DFT results

PaTcBN (No. 129) was studied in DFT-r2SCAN (remark: the magnetic order is undecided), where its net moment equals 0.18 μB/formula unit.